As measured, Ta4AlC3 (P63/mmc) has a bulk modulus of 260 GPa.
Task: estimate the MS2 result for Ta4AlC3 MAX phase.
Answer: bulk modulus B 251 GPa

Task: estimate the r²SCAN result for NbNi4Zn in No. 216.
Answer: 4d-projected electron count per Nb site in the occupied bands 4.5, normalized first moment of the occupied Nb 4d projected density of states about EF -3.16 eV, 3d-projected electron count per Ni site in the occupied bands 8.9, normalized first moment of the occupied Ni 3d projected density of states about EF -2.39 eV, 3d-projected electron count per Zn site in the occupied bands 9.9 and normalized first moment of the occupied Zn 3d projected density of states about EF -7.61 eV

Task: estimate the r²SCAN result for Cu11Mg4O15 in Pm.
Answer: density of states effective mass for electrons 7.8 mₑ, effective conduction band density of states (300 K) 5.5e+20 cm⁻³, energy offset of the next same-spin conduction band 0.01 eV, mh 1.6 mₑ, m*_DOS,h 3.7 mₑ and valence band effective density of states Nv at 300 K 1.8e+20 cm⁻³

Q: What does r2SCAN+rVV10 give for the thorium dioxide (110)/titanium(0001) interface?
A: The interfacial spacing d is 1.51 angstrom.